First-principles data

Within DFT (r2SCAN), PdMn₂S₄ (Fd3̄m, cubic) is found to have a states at the Fermi level per eV per atom of its element (Mn 3d) of 0.27, a states at the Fermi level per eV per atom of its element (Pd 4d) of 0.43 and a states at the Fermi level per eV per atom of its element (S 3p) of 0.28.
Within r²SCAN+U, Cu₂PbO₂ (C2/c, monoclinic) (temperature: 300) is found to have a lattice thermal conductivity along c at 300 K by the Boltzmann equation in r2SCAN+U of 3.08 W/(m K).